DFT results

## boron suboxide (B₆O) (R-3m)
vdW-DF2 results
cell volume (hexagonal axes, Z = 6): 314.6 Å³

## CaAl₉Bi₂Sb₇Te (R3m)
r²SCAN results
cell volume (hexagonal axes): 3640 Å³
number of formula units Z: 6

## Mn₂Co₃In (Cmmm)
HISS results
remark: doubtful
cell volume (12 atoms): 184.4 Å³

## Mg₂SSe (P-4m2)
PBEsol results
cell volume (4 atoms): 97.14 Å³

## paraelectric LN
SevenNet-0 (machine-learned potential) results
cell volume (hexagonal axes): 334.7 Å³
number of formula units Z: 6
volume per atom: 11.16 Å³

## Ta₂NO₇ (P-1)
r2SCAN+rVV10 results
cell volume (80 atoms): 991.2 Å³

## Sr₃PbN (Pm-3m)
PBE results
cell volume: 147.8 Å³
number of atoms in the cell: 5

## MgGeZn2O4 (Pmm2)
rVV10 results
cell volume: 111.2 Å³
number of atoms in the cell: 8

## Sr₂AgAuO₄ (C2/m)
r²SCAN results
cell volume (Z = 2): 250.2 Å³
volume per atom: 15.64 Å³

## Mo2CoB2 (Immm)
r²SCAN results
cell volume: 101.3 Å³
number of atoms in the cell: 10

## LaYAl₂In₂ (P-3m1)
PBEsol results
cell volume (6 atoms): 142.6 Å³

## SrCaTiSnO₆ (I-4)
PBE results
cell volume (Z = 2): 252.0 Å³
volume per atom: 12.60 Å³

## NbRh₂ (I4/mmm)
MACE-MPA-0 (machine-learned potential) results
cell volume: 93.04 Å³
number of formula units Z: 2

## LaPd2Au (R-3m)
BEEF-vdW results
cell volume (hexagonal axes, 12 atoms): 262.7 Å³

## cubic perovskite cesium magnesium trichloride (Pm-3m)
PBEsol results
cell volume (Z = 1): 127.2 Å³

## thortveitite-type cadmium pyrovanadate
MACE-MPA-0 (machine-learned potential) results
cell volume: 329.1 Å³
number of formula units Z: 2
volume per atom: 14.96 Å³

## VInAsF₆ (P3)
r²SCAN results
remark: doubtful: two programs disagree under PBEsol
cell volume (Z = 1): 179.9 Å³

## Cd₅Hg₂S₆Se (Imm2)
PET-OMat-S (machine-learned potential) results
cell volume: 753.2 Å³
number of atoms in the cell: 28

## CaZn₂GaGe (Imm2)
r²SCAN results
cell volume (Z = 2): 187.8 Å³

## Sc4RhCu2Ga (R-3m)
r2SCAN+D3(BJ) results
cell volume (hexagonal axes): 407.1 Å³
number of atoms in the cell: 24

## C₄H₁₂Cl₄N₂Pt (Cmce)
r2SCAN+rVV10 results
cell volume (Z = 4): 1038 Å³

## W₂ReSSe₅ (Cm)
rev-vdW-DF2 results
cell volume (Z = 2): 358.9 Å³
volume per atom: 19.94 Å³

## Sr2TiFeO6 (Fm-3m)
MACE-MPA-0 (machine-learned potential) results
cell volume: 496.0 Å³
number of formula units Z: 4
volume per atom: 12.40 Å³

## indium oxyfluoride (InOF) (Fddd)
PET-OMat-S (machine-learned potential) results
cell volume (Z = 16): 633.0 Å³
volume per atom: 13.19 Å³

## CaY₃Al₈ (R3m)
r²SCAN results
cell volume (hexagonal axes): 732.8 Å³
number of formula units Z: 3

## LiMnC₂O₆ (R32)
PET-OMat-S (machine-learned potential) results
cell volume (hexagonal axes, Z = 3): 309.5 Å³

## Ca₂Ir₂Al (C2/c)
r²SCAN results
cell volume: 416.0 Å³
number of atoms in the cell: 20

## Ge4SSeTe2 (R3m)
PBEsol results
cell volume (hexagonal axes): 559.0 Å³
number of formula units Z: 3

## Mg₄Zn₄P₁₂ON₂₄ (R3m)
r2SCAN+rVV10 results
cell volume (hexagonal axes, Z = 3): 1559 Å³
volume per atom: 11.55 Å³

## Ca2HfTiO6 (P21/m)
r²SCAN results
cell volume: 238.6 Å³
number of formula units Z: 2

## HfTi₃N₄ (Pm-3m)
PBEsol results
cell volume (8 atoms): 79.37 Å³

## C₁₂H₁₆F₄O₄ (P-1)
r2SCAN+rVV10 results
cell volume (Z = 1): 297.4 Å³